Within HSE, KPrSnTe3 (P3m1) (remark: 4f levels left out) is found to have a calculated min. direct gap of 2.16 eV and a calculated band gap with SOC of 1.23 eV.
Within HSE, NaHg2Cl5 (P1) is found to have a calculated min. direct gap of 4.16 eV, a calculated band gap with SOC of 3.41 eV and a calculated SOC-corrected minimum direct gap of 4.16 eV.
Within r²SCAN, Sr3Sc2O5Br2 (I4/mmm) is found to have a calculated min. direct gap of 4.81 eV.
Within r²SCAN, Cs2KYbF6 (Fm-3m) is found to have a calculated min. direct gap of 1.23 eV and a calculated band gap with SOC of 0.90 eV.
Within HSE, Mg3VO4 (Pm-3m) is found to have a calculated min. direct gap of 3.36 eV.
MgMo3Te4 (P-1) was studied in HSE, where its calculated min. direct gap equals 1.50 eV and its calculated band gap with SOC equals 1.30 eV.
CdAsP (I2_12_12_1) was studied in HSE, where its calculated min. direct gap equals 1.79 eV.
Within HSE, NaLaCd2O4 (I4/mmm) is found to have a calculated min. direct gap of 1.94 eV and a calculated band gap with SOC of 1.62 eV.
Na2BaV2O7 (R32) was studied in HSE, where its calculated min. direct gap equals 5.23 eV and its calculated band gap with SOC equals 5.19 eV.
Within HSE, PbZn6In8Se20 (I-4) is found to have a calculated min. direct gap of 1.10 eV.
CsBi(CO3)2 (P-1) was studied in HSE, where its calculated min. direct gap equals 5.20 eV.
Within HSE, Na2MnAuBr6 (P1) is found to have a calculated min. direct gap of 0.68 eV.
BS2F3 (C2/c) was studied in HSE, where its calculated min. direct gap equals 3.37 eV and its calculated band gap with SOC equals 3.37 eV.
ZnAl2S4 (Fd-3m) was studied in HSE, where its calculated min. direct gap equals 3.46 eV.
Within DFT-LDA, half-Heusler ZrCoSb is found to have a calculated min. direct gap of 1.79 eV.
CsTaWO5F2 (Cm) was studied in HSE, where its calculated min. direct gap equals 4.26 eV.
Within HSE, Na2ZrSnSe4 (P2/m) is found to have a calculated min. direct gap of 0.35 eV, a calculated band gap with SOC of 0.11 eV and a calculated SOC-corrected minimum direct gap of 0.33 eV.
Within HSE, Tl2AgNp3O12 (R-3m) is found to have a calculated min. direct gap of 2.28 eV, a calculated band gap with SOC of 1.98 eV and a calculated SOC-corrected minimum direct gap of 1.98 eV.
Tl3Pu2SbSe6 (C2/m) was studied in HSE, where its calculated min. direct gap equals 1.33 eV.
Sr3La4O9 (R3) was studied in HSE, where its calculated min. direct gap equals 4.59 eV and its calculated band gap with SOC equals 4.56 eV.
Rb2TiSe3 (P-1) was studied in r2SCAN+rVV10, where its calculated min. direct gap equals 1.43 eV.
Within GW (G0W0@r2SCAN), ZnFeAlO4 (Imma) is found to have a calculated min. direct gap of 3.08 eV, a calculated band gap with SOC of 3.08 eV, a QP renormalization factor Z_VBM of 0.68 and a quasiparticle residue at the bottom of the conduction band of 0.68.
KAl23O34 (Amm2) was studied in HSE, where its calculated min. direct gap equals 3.41 eV, its density equals 3.24 g/cc and its formation energy ΔE_cp relative to the most competing phases equals 56 meV per atom.
Within HSE, BiIn3S6 (P21/m) is found to have a calculated min. direct gap of 2.38 eV.